Calculated properties

| Compound | Symmetry | Method | Result |
|---|---|---|---|
| NiSnF4 | P-1 | r²SCAN+U | cell volume 160.7 Å³; number of atoms in the cell 12 |
| Ca2RhF8 | C2/m | r2SCAN | conventional cell volume (22 atoms) 294.9 Å³; volume per atom 13.40 Å³ |
| hafnium indium carbide | R3m | r2SCAN | volume of the conventional unit cell (hexagonal axes, Z = 3) 211.3 Å³ |
| Li2Ba2Ir2O9 | C2 | r2SCAN | conventional cell volume (30 atoms) 384.9 Å³ |